Computed values

CsBeBrCl2 (space group Cc, no. 9) (+1.2% uniaxial strain along [100]) was studied in DFT-LDA, where its calculated smallest direct gap equals 4.787 eV.